Computed values

Task: estimate the BEEF-vdW result for Ba₃Gd₂P₄S₁₆ (space group #60).
Answer: energy of formation -1.2 eV/atom

Task: estimate the r2SCAN result for Mn₅P₃ (space group #140).
Answer: energy of formation -0.5 eV/atom

Task: estimate the MACE-MPA-0 (machine-learned potential) result for Ag2Zn2InGa (space group Pm) (remark: doubtful: it relaxed to a cell whose proportions differ from the given one's by over 8%).
Answer: energy of formation 0.0 eV/atom

Q: What does r2SCAN give for NdCoSi₃ (space group #107)?
A: The energy of formation is -0.6 eV/atom.

Task: estimate the r2SCAN result for RaBa₂SrCe₄As₈ (space group #12).
Answer: energy of formation -1.5 eV/atom

Q: What does r2SCAN+rVV10 give for CsScInTe₃ (space group #11)?
A: The energy of formation is -1.1 eV/atom.

Q: What does r2SCAN give for Y₂SiSe (space group #141)?
A: The energy of formation is -1.5 eV/atom.

Task: estimate the r2SCAN+rVV10 result for Rb₂CuGeCl₅ (space group #36).
Answer: energy of formation -1.5 eV/atom

Q: What does PBEsol give for Ca₂LaYMg₄Si₄ (space group #12)?
A: The energy of formation is -0.4 eV/atom.

Q: What does r2SCAN give for NASICON sodium titanium phosphate?
A: The energy of formation is -2.8 eV/atom.

Q: What does r2SCAN+rVV10 give for Mg₈InBi₆ (space group #148)?
A: The energy of formation is -0.2 eV/atom.

Task: estimate the r2SCAN+rVV10 result for Y6Te3Se2 (space group R-3m).
Answer: energy of formation -1.6 eV/atom

Task: estimate the r2SCAN result for V₂MoMn₃B₄ (space group #38).
Answer: energy of formation -0.6 eV/atom

Q: What does r2SCAN give for ZnTaNbO₆ (space group #163)?
A: The energy of formation is -2.6 eV/atom.

Task: estimate the r2SCAN result for LaCu2Al (space group P63/mmc).
Answer: energy of formation -0.3 eV/atom

Task: estimate the PBEsol result for IrCu₄Al₂ (space group #166).
Answer: energy of formation -0.1 eV/atom

Q: What does HSE06 give for Pd₅ZnBi (space group #123) (remark: doubtful: it includes the strain energy of another functional's geometry)?
A: The energy of formation is -0.5 eV/atom.

Q: What does r2SCAN give for NaGeTeO₅ (space group #15)?
A: The energy of formation is -1.5 eV/atom.

Q: What does PBEsol give for VW (space group #227)?
A: The energy of formation is -0.1 eV/atom.

Task: estimate the AM05 result for FeRh2In (space group P4/mmm) (remark: doubtful: it includes the strain energy of another functional's geometry).
Answer: energy of formation -0.2 eV/atom

Q: What does RPA@r2SCAN give for CsKSe (space group F-43m)?
A: The energy of formation is -1.3 eV/atom.

Task: estimate the LDA result for LiTiPdGa (space group F-43m).
Answer: energy of formation -0.6 eV/atom

Q: What does r2SCAN give for CoPd₂Cu₃Sn₆ (space group #156)?
A: The energy of formation is -0.1 eV/atom.

Task: estimate the r2SCAN result for SrMnAl₁₁ (space group #12).
Answer: energy of formation -0.1 eV/atom

Task: estimate the r2SCAN result for MgAl₂SiO₆ (space group #12).
Answer: energy of formation -3.1 eV/atom

Task: estimate the LDA result for β-cadmium diphosphide (space group #96).
Answer: energy of formation -0.1 eV/atom

Task: estimate the r2SCAN+rVV10 result for Y8Ge3SbTe4 (space group R-3m).
Answer: energy of formation -1.5 eV/atom

Task: estimate the r2SCAN+rVV10 result for Na2LiBi (space group P63/mmc).
Answer: energy of formation -0.5 eV/atom

Task: estimate the TM result for MoB3 (space group R-3m).
Answer: energy of formation -0.3 eV/atom

Task: estimate the r2SCAN result for RhPtCu₂ (space group #12).
Answer: energy of formation -0.1 eV/atom

Task: estimate the r2SCAN result for RhPt₂Cu₅ (space group #139).
Answer: energy of formation -0.1 eV/atom

Q: What does r2SCAN give for La₅Tl₂Bi₂ (space group #64)?
A: The energy of formation is -0.9 eV/atom.